barium bismuth oxide (No. 148)
functional: r²SCAN
minimum Bi–O interatomic distance: 2.25 Å
minimum Ba–O interatomic distance: 2.61 Å

rhombohedral tungsten(IV) sulfide, holes
functional: r2SCAN + spin-orbit coupling
remark: The undoped crystal's own electrons and holes change the coefficient by 10 μV/K or more up to 10¹⁸ per cm³ at 900 K, and the second set's often at heavier doping and lower temperature too. Those values hang on the gap, and on giving electrons and holes the same relaxation time. r2SCAN usually makes a gap too narrow. HSE06 gives these bands a gap of 1.45 eV
Seebeck coefficient α for a doping density of 1e+18/cm³ at 900 K: 545 uV/K
Seebeck coefficient α for a doping density of 1e+19/cm³ at 900 K: 390 uV/K
Seebeck coefficient α for a doping density of 1e+20/cm³ at 900 K: 202 uV/K
Seebeck coefficient α for a doping density of 1e+21/cm³ at 900 K: 85 uV/K

BaAu<sub>2</sub>Ge<sub>2</sub> (No. 139)
functional: HSE
computed band gap E<sub>g</sub>: 0.00 eV

Cu<sub>2</sub>InAlSe<sub>4</sub> (No. 121), F replacing Se, at the allowed chemical potentials that minimize its formation energy
functional: r2SCAN with HSE06 band edges
formation energy ΔE<sub>f</sub> with the Fermi level at the center of the bandgap: 1.82 eV